tetragonal MnCaSi [P4/nmm, tetragonal]
functional: r²SCAN+rVV10
cell volume (Z = 2): 123.1 Å³
volume per atom: 20.51 Å³

hexagonal NbCu$_2$N$_2$Br [P$\bar{6}$m2, hexagonal]
functional: PET-MAD-S 1.6 (machine-learned potential)
unit cell volume: 78.11 Å³
number of formula units Z: 1

SrLa2SnN [P4/mmm]
functional: r²SCAN+rVV10
unit cell volume: 133.9 Å³
number of atoms in the cell: 5

rhombohedral DyRbSe$_2$ [R$\bar{3}$m, rhombohedral]
functional: r²SCAN+rVV10
unit cell volume (hexagonal axes): 359.6 Å³
number of atoms in the cell: 12

tetragonal HfZrGeTiO$_8$ [I$\bar{4}$, tetragonal]
functional: GGA-PBE
unit cell volume (Z = 2): 259.2 Å³
volume per atom: 10.80 Å³

tetragonal B$_4$P$_2$BiSb [P$\bar{4}$m2, tetragonal]
functional: MS0
volume of the unit cell (Z = 1): 120.1 Å³

Rb2MnI5 [I4mm]
functional: r²SCAN+U+rVV10
volume of the unit cell: 698.2 Å³
number of atoms in the cell: 16
volume per atom: 43.64 Å³

tetragonal CuPd$_4$Fe$_3$ [P4/mmm, tetragonal]
functional: r²SCAN
volume of the unit cell (8 atoms): 108.7 Å³
volume per atom: 13.59 Å³

orthorhombic In$_2$NiCo$_3$ [Amm2, orthorhombic]
functional: GGA-PBEsol
volume of the conventional unit cell: 160.9 Å³
number of atoms in the cell: 12
volume per atom: 13.41 Å³

rhombohedral PtCdH$_6$ [R$\bar{3}$m, rhombohedral]
functional: PBE+D3(BJ)
volume of the unit cell (hexagonal axes): 256.4 Å³
number of atoms in the cell: 24

UPt2Ge2 [P4/nmm]
functional: PET-OMat-S (machine-learned potential)
unit-cell volume (Z = 2): 188.3 Å³

NiIn3 [P-3m1]
functional: r²SCAN
unit cell volume: 86.40 Å³
number of formula units Z: 1

monoclinic GaAgOSe [Pm, monoclinic]
functional: GGA-PBE
unit cell volume: 158.8 Å³
number of atoms in the cell: 8
volume per atom: 19.85 Å³

ZnPo [F-43m]
functional: r²SCAN
conventional cell volume: 253.0 Å³
number of formula units Z: 4

monoclinic Al$_2$Li$_3$Sb$_2$ [C2/m, monoclinic]
functional: GGA-PBE
unit cell volume (Z = 2): 304.7 Å³

rhombohedral SrUO$_4$
functional: PET-OMat-S (machine-learned potential)
unit cell volume (hexagonal axes): 252.4 Å³
number of atoms in the cell: 18